Within r2SCAN, Pt6GeGaSi in P-6 is found to have a volume of the unit cell of 135.9 Å³, a number of atoms in the cell of 9 and a volume per atom of 15.10 Å³. GaAuS2 in I-42d was studied in PET-OMAD-S (machine-learned potential), where its volume of the unit cell equals 333.1 Å³ and its number of formula units Z equals 4. Within r2SCAN, Nb9PdAs7 in P-6 is found to have a volume of the unit cell of 864.4 Å³ and a number of formula units Z of 3. YInCu2Te4 in P2/m was studied in r2SCAN, where its volume of the unit cell (8 atoms) equals 225.3 Å³ and its volume per atom equals 28.16 Å³.